1. rhombohedral GaAl<sub>3</sub>P<sub>2</sub>As<sub>2</sub> (No. 160): AM05 volume of the unit cell (hexagonal axes) 519.8 Å³, number of atoms in the cell 24